Computed values

Crystal	Symmetry	Theory	Result
epsilon-Bi₂O₃	Pccn	r²SCAN	strongest infrared line wavenumber 326 cm-1; integrated intensity of the strongest infrared absorption band 1367 km/mol; sum of IR intensities 4731 km/mol; highest longitudinal-optic (LO) polar mode frequency 606 cm-1
NaCN2H	Pbcm	r²SCAN	strongest infrared line wavenumber 2170 cm-1; integrated intensity of the strongest infrared absorption band 1044 km/mol; sum of IR intensities 2151 km/mol; highest longitudinal-optic (LO) polar mode frequency 3467 cm-1
BaIn2F8	C2/m	r²SCAN	strongest infrared line wavenumber 242 cm-1; integrated intensity of the strongest infrared absorption band 609 km/mol; sum of IR intensities 2667 km/mol; highest longitudinal-optic (LO) polar mode frequency 487 cm-1
CrBiO₃	Pnma	r²SCAN+U and HSE06	strongest infrared line wavenumber 404 cm-1; integrated intensity of the strongest infrared absorption band 743 km/mol; sum of IR intensities 5783 km/mol; highest longitudinal-optic (LO) polar mode frequency 652 cm-1
NbLuCa₂O₆	P2₁/c	r²SCAN	strongest infrared line wavenumber 328 cm-1; integrated intensity of the strongest infrared absorption band 1378 km/mol; sum of IR intensities 12118 km/mol; highest longitudinal-optic (LO) polar mode frequency 726 cm-1
Rb2CoSe2	Ibam	r²SCAN+rVV10 and HSE06	strongest infrared line wavenumber 210 cm-1; integrated intensity of the strongest infrared absorption band 231 km/mol; sum of IR intensities 498 km/mol; highest longitudinal-optic (LO) polar mode frequency 247 cm-1
MgLa₂BaO₅	Immm	r²SCAN	strongest infrared line wavenumber 250 cm-1; integrated intensity of the strongest infrared absorption band 2194 km/mol; sum of IR intensities 7446 km/mol; highest longitudinal-optic (LO) polar mode frequency 723 cm-1
V₂Ti₂O₇	P1	r²SCAN+U and HSE06	strongest infrared line wavenumber 612 cm-1; integrated intensity of the strongest infrared absorption band 2022 km/mol; sum of IR intensities 11700 km/mol; highest longitudinal-optic (LO) polar mode frequency 864 cm-1
HfCu₂Se₃	C2/m	r²SCAN	strongest infrared line wavenumber 107 cm-1; integrated intensity of the strongest infrared absorption band 224 km/mol; sum of IR intensities 752 km/mol; highest longitudinal-optic (LO) polar mode frequency 249 cm-1
BaVS3	Cmc21	r²SCAN and PBEsol+U	strongest infrared line wavenumber 294 cm-1; integrated intensity of the strongest infrared absorption band 399 km/mol; sum of IR intensities 1736 km/mol; highest longitudinal-optic (LO) polar mode frequency 488 cm-1
Ga₃Sr₃SbSi₂O₁₄	P321	r²SCAN	strongest infrared line wavenumber 878 cm-1; integrated intensity of the strongest infrared absorption band 2155 km/mol; sum of IR intensities 14005 km/mol; highest longitudinal-optic (LO) polar mode frequency 1032 cm-1
ZrGeO₄	I4₁/a	r²SCAN	strongest infrared line wavenumber 686 cm-1; integrated intensity of the strongest infrared absorption band 1595 km/mol; sum of IR intensities 5671 km/mol; highest longitudinal-optic (LO) polar mode frequency 832 cm-1
orthorhombic Ba2SiO4	Pnma	r²SCAN	strongest infrared line wavenumber 907 cm-1; integrated intensity of the strongest infrared absorption band 892 km/mol; sum of IR intensities 4478 km/mol; highest longitudinal-optic (LO) polar mode frequency 979 cm-1
CaO₂	C2/c	r²SCAN	strongest infrared line wavenumber 314 cm-1; integrated intensity of the strongest infrared absorption band 317 km/mol; sum of IR intensities 969 km/mol; highest longitudinal-optic (LO) polar mode frequency 504 cm-1
Rb3PO4	Pnma	r²SCAN	strongest infrared line wavenumber 998 cm-1; integrated intensity of the strongest infrared absorption band 798 km/mol; sum of IR intensities 3292 km/mol; highest longitudinal-optic (LO) polar mode frequency 1053 cm-1
Fe₂BaSe₃	Pmc2₁	r²SCAN+rVV10 and PBEsol+U	strongest infrared line wavenumber 200 cm-1; integrated intensity of the strongest infrared absorption band 258 km/mol; sum of IR intensities 815 km/mol